Computed values

| formula | symmetry | system | method | calculated energy gap [eV] |
|---|---|---|---|---|
| Tl$_{6}$TaVS$_{8}$ (thallium tantalum vanadium sulfide) | P$\bar{4}$3m | - | DFT-HSE06 | 2.77 |
| ordered Mg$_{1.5}$Cd$_{1.5}$Zn$_{2}$Sn | I4/mmm | - | r2SCAN+rVV10 | 0.00 |
| HfNb$_{2}$VC$_{4}$ (hafnium niobium vanadium carbide) | I4/mmm | (100) facet, 4.4 Å slab | DFT-r2SCAN | 0.00 |
| CrRh6Pd | P4/mmm | - | DFT-HSE06 | 0.00 |
| HgCdBr$_{3}$ (mercury cadmium bromide) | C2/m | - | DFT-HSE06 | 3.52 |
| Ni-Cu-Al compound NiCu$_{4}$Al$_{2}$ | R$\bar{3}$m | - | DFT-HSE06 | 0.00 |
| MnAu2 | C2/m | on the lattice of MnPd2 | DFT-r2SCAN | 0.00 |
| BiP (bismuth phosphide) | R3m | under an applied pressure of 0.5 GPa | DFT-r2SCAN | 0.19 |
| Au3PS4 | P-43m | - | GAM | 0.00 |
| Ca2NiS | Cmcm | - | DFT-r2SCAN | 0.00 |
| YAcF$_{6}$ (yttrium actinium fluoride) | P4$_{2}$/m | - | DFT-HSE06 | 9.19 |
| Ba$_{2}$Sr$_{2}$Hf$_{3}$Nb$_{4}$O$_{15}$ | P2$_{1}$/c | - | DFT-r2SCAN | 0.00 |
| Ca$_{4}$BiBr$_{5}$ (calcium bismuth bromide) | C2/m | - | G0W0 with spin-orbit coupling | 2.50 |
| In$_{5}$GaP$_{4}$Sb$_{2}$ | Cm | (001) biaxial strain, ε$_{∥}$ = +1.6%, ε$_{⊥}$ = 0 | DFT-HSE06 | 0.35 |
| InSiTe$_{3}$ | P$\bar{3}$1m | biaxially strained by +0.8% in the (0001) plane | HSE06+D3 | 1.04 |
| Pb$_{2}$C (lead carbide) | I$\bar{4}$m2 | - | DFT-r2SCAN | 0.00 |
| Li$_{2}$CuBr$_{4}$ (lithium copper bromide) | C2/m | - | DFT-r2SCAN | 0.86 |
| PdTi$_{11}$O$_{24}$ (palladium titanium oxide) | Pmmm | - | r2SCAN+U | 1.09 |
| SrMgPtGe$_{2}$ (strontium magnesium platinum germanide) | I$\bar{4}$m2 | biaxially strained by +2.25% in the (001) plane | DFT-HSE06 | 0.00 |
| Pt2CoAl2 | I4/mmm | - | r2SCAN+rVV10 | 0.00 |
| Ti-Cr-Al compound TiCr$_{2}$Al$_{5}$ | I4/mmm | - | DFT-r2SCAN | 0.00 |
| Pd-In compound Pd$_{4}$In$_{3}$ | R$\bar{3}$ | uniaxial ε_[1$\bar{1}$00] = +2.25%, ε$_{⊥}$ = 0 | DFT-HSE06 | 0.00 |
| Hf$_{2}$NiZnN (hafnium nickel zinc nitride) | P4/nmm | - | DFT-r2SCAN | 0.00 |
| Y2HfO5 | Cmcm | (001) surface, 10.8 Å film | DFT-PBEsol | 3.18 |